Computed values

With r²SCAN, we obtain for FeGa2Se4 (P-42m) an antiferromagnetic transition temperature of 51 K, a magnetic ordering temperature in the mean-field approximation of 70 K, a T_CW of -115 K, a magnon band width of 11 meV, a maximum spin-wave velocity of 7.8 km/s and a min. magnon speed of 5.2 km/s.

Calculations on LiFeP2O7 (lithium iron(III) diphosphate) (P21) with r2SCAN+U yield a slope of ln(magnetic moment) vs. ln(volume) of 0.01 and a bulk modulus under hydrostatic loading of 60.9 GPa.